Simulation summary

formula & symmetry & case & measured & method & remark & result \\
\hline
Co2 Pd1 Zr8 & C2/m, no. 12 & - & - & r2SCAN & - & bandwidth of hyperbolic dispersion 0.00 eV; ⟨ε2^inter⟩ (800–2500 nm) 47 \\
AgCuPO4 & I-4 & - & - & r2SCAN+U & - & Vzz at the P nucleus 0.068 ×10²¹ V/m²; EFG asymmetry (P) 0.37; Vzz at the O nucleus 8.66 ×10²¹ V/m²; EFG asymmetry (O) 0.83; O quadrupolar coupling magnitude 5.36 MHz; highest pure quadrupole resonance frequency of oxygen 1.46 MHz \\
B1 Re3 & Cmcm, no. 63 & - & - & vdW-DF3-opt2 & from a calculation that gave no moduli & C11 601 GPa; C12 273 GPa; C13 268 GPa; C33 565 GPa; C44 -53.2 GPa; C66 236 GPa \\
Na4 Pu3 Rh1 S8 & R-3m, no. 166 & - & - & r2SCAN & - & E_above_hull 72 meV atom⁻¹; atomization energy per atom 4.31 eV atom⁻¹; density 5.55 g/cm^3; spin-orbit-corrected formation energy per atom -1.607 eV atom⁻¹ \\
Ga1 Mn2 Ti1 & P4/mmm, no. 123 & - & - & WC & - & near-Fermi-level density of states (DOS, window half-width ≈ 0.2 eV) 0.516 states/eV per atom; mean magnitude of the group velocity on the Fermi surface 2.509 10⁵ m/s; electron spin polarization in an energy window around EF -53.95 %; maximum local spin moment 1.748 μ_B \\
α-BaCu2Se2(001)/tetragonal CuAlS2(110) heterojunction & - & - & - & r2SCAN+rVV10 with HSE06 band edges & - & valence-band offset (BaCu2Se2 minus CuAlS2) 0.294 eV; conduction-band offset (BaCu2Se2 minus CuAlS2) -1.15 eV \\
Hf3 Ni4 Si4 & Immm, no. 71 & - & - & r2SCAN & metallic, and in good metals electrons carry most of the heat & bulk-to-shear modulus ratio 1.56; longitudinal sound velocity 6.04 km/s; sound velocity vT (shear mode) 3.55 km/s; mean sound velocity vm 3.93 km/s; ΘD 488 K; lower limit of lattice thermal conductivity 1.3 W/m-K \\
Hf2 Mg1 N6 Ti3 & C2/m, no. 12 & - & - & r2SCAN & - & density 8.18 g/cm^3; energy relative to competing phases 33 meV atom⁻¹; atomization energy per atom 6.60 eV atom⁻¹; electronic DOS g(EF) 0.34 per eV per atom \\
fcc Rh & - & - & - & PBEsol+DMFT at 600 K with a fixed double counting & - & magnetic-ion character at the poorer band edge in DMFT, set to 0 if gapless or if a wide band determines the gap 0.00 % \\
hexagonal Ni2P & - & - & formation enthalpy -184.9 kJ/mol (hexagonal, 298 K) & BLYP & - & E_f -0.31 eV atom⁻¹ \\
spinel CoRh2S4 & - & (3 1 1) facet, top layer 3 S, then S, from the bulk band edges & - & r2SCAN & - & surface IP 5.58 eV \\
Bi2 Pd4 Sb2 Zr3 & I-42m, no. 121 & at 300 K & - & r2SCAN & - & 50% thermal conductivity accumulation frequency at 100 nm grain size 49 cm⁻¹; 90% thermal conductivity accumulation frequency at 100 nm grain size 108 cm⁻¹ \\